{"formula": "cubic CdRh4Gd", "sg": "F-43m", "xc": "r²SCAN", "ΔE_hull [meV atom⁻¹]": 1, "E_coh per atom [eV per atom]": 4.90, "electronic density of states at the Fermi level N(EF) [per eV per atom]": 0.83, "bare Sommerfeld coefficient [mJ/(mol K²)]": 11.76, "ρ [g/cm3]": 11.07}
{"formula": "tetragonal NiMn2", "sg": "I41/amd", "xc": "r²SCAN", "ΔE_hull [meV atom⁻¹]": 40, "E_coh per atom [eV per atom]": 3.86, "electronic density of states at the Fermi level N(EF) [per eV per atom]": 0.53, "bare Sommerfeld coefficient [mJ/(mol K²)]": 3.78, "ρ [g/cm3]": 7.39}
{"formula": "MgHf5Pd6", "sg": "Immm", "xc": "r²SCAN", "ΔE_hull [meV atom⁻¹]": 59, "E_coh per atom [eV per atom]": 5.48, "electronic density of states at the Fermi level N(EF) [per eV per atom]": 0.70, "bare Sommerfeld coefficient [mJ/(mol K²)]": 19.8, "ρ [g/cm3]": 11.91, "ΔEf with SOC [eV per atom]": -0.637}
{"formula": "rhombohedral Pt2Rb3O6", "sg": "R-3", "xc": "r²SCAN", "ΔE_hull [meV atom⁻¹]": 0.0, "E_coh per atom [eV per atom]": 3.92, "electronic density of states at the Fermi level N(EF) [per eV per atom]": 0.20, "bare Sommerfeld coefficient [mJ/(mol K²)]": 5.1, "ρ [g/cm3]": 6.17, "ΔEf with SOC [eV per atom]": -1.160}
{"formula": "Ta2NbP", "sg": "Cmcm", "xc": "r²SCAN", "ΔE_hull [meV atom⁻¹]": 13, "E_coh per atom [eV per atom]": 7.11, "electronic density of states at the Fermi level N(EF) [per eV per atom]": 0.41, "bare Sommerfeld coefficient [mJ/(mol K²)]": 3.88, "ρ [g/cm3]": 12.29, "ΔEf with SOC [eV per atom]": -0.682}
{"formula": "NbNi5Cu2", "sg": "I4/mmm", "xc": "r²SCAN", "ΔE_hull [meV atom⁻¹]": 28, "E_coh per atom [eV per atom]": 4.80, "electronic density of states at the Fermi level N(EF) [per eV per atom]": 0.43, "bare Sommerfeld coefficient [mJ/(mol K²)]": 8.16, "ρ [g/cm3]": 9.28}
{"formula": "orthorhombic CuZrY", "sg": "Cmcm", "xc": "r²SCAN", "ΔE_hull [meV atom⁻¹]": 96, "E_coh per atom [eV per atom]": 4.63, "electronic density of states at the Fermi level N(EF) [per eV per atom]": 1.12, "bare Sommerfeld coefficient [mJ/(mol K²)]": 7.92, "ρ [g/cm3]": 6.15}
{"formula": "NiPd2Pt", "sg": "P4mm", "xc": "r²SCAN", "ΔE_hull [meV atom⁻¹]": 0.0, "E_coh per atom [eV per atom]": 4.71, "electronic density of states at the Fermi level N(EF) [per eV per atom]": 0.71, "bare Sommerfeld coefficient [mJ/(mol K²)]": 6.68, "ρ [g/cm3]": 13.8, "ΔEf with SOC [eV per atom]": -0.069}
{"formula": "tetragonal AuRh3Sc4", "sg": "P4/mmm", "xc": "r²SCAN", "ΔE_hull [meV atom⁻¹]": 15, "E_coh per atom [eV per atom]": 5.49, "electronic density of states at the Fermi level N(EF) [per eV per atom]": 0.38, "bare Sommerfeld coefficient [mJ/(mol K²)]": 7.12, "ρ [g/cm3]": 8.24, "ΔEf with SOC [eV per atom]": -1.011}
{"formula": "monoclinic Nb5Ta2", "sg": "C2/m", "xc": "r²SCAN", "ΔE_hull [meV atom⁻¹]": 2, "E_coh per atom [eV per atom]": 6.87, "electronic density of states at the Fermi level N(EF) [per eV per atom]": 1.32, "bare Sommerfeld coefficient [mJ/(mol K²)]": 21.84, "ρ [g/cm3]": 10.87, "ΔEf with SOC [eV per atom]": -0.004}
{"formula": "Tl3Ce2MnSe6", "sg": "C2/m", "xc": "r2SCAN+rVV10", "ΔE_hull [meV atom⁻¹]": 25, "E_coh per atom [eV per atom]": 4.20, "electronic density of states at the Fermi level N(EF) [per eV per atom]": 0.93, "bare Sommerfeld coefficient [mJ/(mol K²)]": 26.3, "ρ [g/cm3]": 6.92, "ΔEf with SOC [eV per atom]": -1.217}
{"formula": "cubic Bi2Ba6ON", "sg": "Fm-3m", "xc": "r2SCAN+rVV10", "ΔE_hull [meV atom⁻¹]": 18, "E_coh per atom [eV per atom]": 4.02, "electronic density of states at the Fermi level N(EF) [per eV per atom]": 0.34, "bare Sommerfeld coefficient [mJ/(mol K²)]": 8.1, "ρ [g/cm3]": 6.49, "ΔEf with SOC [eV per atom]": -1.401}
{"formula": "monoclinic Au6PdTi", "sg": "C2/m", "xc": "r²SCAN", "ΔE_hull [meV atom⁻¹]": 38, "E_coh per atom [eV per atom]": 3.87, "electronic density of states at the Fermi level N(EF) [per eV per atom]": 0.51, "bare Sommerfeld coefficient [mJ/(mol K²)]": 9.60, "ρ [g/cm3]": 16.43, "ΔEf with SOC [eV per atom]": -0.224}
{"formula": "orthorhombic Cu4Sc2YGe2Si2", "sg": "Immm", "xc": "r²SCAN", "ΔE_hull [meV atom⁻¹]": 1, "E_coh per atom [eV per atom]": 4.75, "electronic density of states at the Fermi level N(EF) [per eV per atom]": 0.19, "bare Sommerfeld coefficient [mJ/(mol K²)]": 4.8, "ρ [g/cm3]": 6.05}
{"formula": "tetragonal Au2PdNb", "sg": "P4/mmm", "xc": "r²SCAN", "ΔE_hull [meV atom⁻¹]": 85, "E_coh per atom [eV per atom]": 4.52, "electronic density of states at the Fermi level N(EF) [per eV per atom]": 0.48, "bare Sommerfeld coefficient [mJ/(mol K²)]": 4.52, "ρ [g/cm3]": 14.74, "ΔEf with SOC [eV per atom]": -0.205}
{"formula": "Sc4Ru3Ir", "sg": "I4/mmm", "xc": "r²SCAN", "ΔE_hull [meV atom⁻¹]": 0.0, "E_coh per atom [eV per atom]": 5.99, "electronic density of states at the Fermi level N(EF) [per eV per atom]": 0.57, "bare Sommerfeld coefficient [mJ/(mol K²)]": 10.80, "ρ [g/cm3]": 8.59, "ΔEf with SOC [eV per atom]": -0.721}
{"formula": "Fe5Co2", "sg": "P-1", "xc": "r²SCAN", "ΔE_hull [meV atom⁻¹]": 43, "E_coh per atom [eV per atom]": 4.79, "electronic density of states at the Fermi level N(EF) [per eV per atom]": 0.36, "bare Sommerfeld coefficient [mJ/(mol K²)]": 6.02, "ρ [g/cm3]": 8.23}
{"formula": "Sc4NiCu3", "sg": "P4/mmm", "xc": "r²SCAN", "ΔE_hull [meV atom⁻¹]": 2, "E_coh per atom [eV per atom]": 4.37, "electronic density of states at the Fermi level N(EF) [per eV per atom]": 0.66, "bare Sommerfeld coefficient [mJ/(mol K²)]": 12.40, "ρ [g/cm3]": 5.37}
{"formula": "hexagonal Co12Ba2Si7", "sg": "P-6", "xc": "r²SCAN", "ΔE_hull [meV atom⁻¹]": 207, "E_coh per atom [eV per atom]": 4.59, "electronic density of states at the Fermi level N(EF) [per eV per atom]": 0.66, "bare Sommerfeld coefficient [mJ/(mol K²)]": 32.6, "ρ [g/cm3]": 6.91}
{"formula": "monoclinic PuY2N3", "sg": "C2/m", "xc": "r²SCAN", "ΔE_hull [meV atom⁻¹]": 21, "E_coh per atom [eV per atom]": 6.12, "electronic density of states at the Fermi level N(EF) [per eV per atom]": 0.46, "bare Sommerfeld coefficient [mJ/(mol K²)]": 6.48, "ρ [g/cm3]": 8.66, "ΔEf with SOC [eV per atom]": -1.829}
{"formula": "Ag3TiTe4", "sg": "P-43m", "xc": "r2SCAN+rVV10", "ΔE_hull [meV atom⁻¹]": 82, "E_coh per atom [eV per atom]": 3.33, "electronic density of states at the Fermi level N(EF) [per eV per atom]": 1.02, "bare Sommerfeld coefficient [mJ/(mol K²)]": 19.28, "ρ [g/cm3]": 5.72, "ΔEf with SOC [eV per atom]": -0.274}
{"formula": "orthorhombic GaPt6Pd5", "sg": "Immm", "xc": "r²SCAN", "ΔE_hull [meV atom⁻¹]": 11, "E_coh per atom [eV per atom]": 4.96, "electronic density of states at the Fermi level N(EF) [per eV per atom]": 1.23, "bare Sommerfeld coefficient [mJ/(mol K²)]": 34.8, "ρ [g/cm3]": 16.38, "ΔEf with SOC [eV per atom]": -0.175}
{"formula": "RbCuMn2Cl7", "sg": "I-4m2", "xc": "r2SCAN+U", "ΔE_hull [meV atom⁻¹]": 70, "electronic density of states at the Fermi level N(EF) [per eV per atom]": 0.24, "bare Sommerfeld coefficient [mJ/(mol K²)]": 6.2, "ρ [g/cm3]": 3.24}
{"formula": "La3Ni4In4", "sg": "Immm", "xc": "r²SCAN", "ΔE_hull [meV atom⁻¹]": 72, "E_coh per atom [eV per atom]": 4.06, "electronic density of states at the Fermi level N(EF) [per eV per atom]": 0.55, "bare Sommerfeld coefficient [mJ/(mol K²)]": 14.2, "ρ [g/cm3]": 7.88}